DFT results

r2SCAN+rVV10 gives RuWO4 in P-421m a calculated bandgap of 0.3 eV.

r2SCAN+rVV10 gives La2Ga2Te in R-3m, no. 166 a calculated bandgap of 0.0 eV.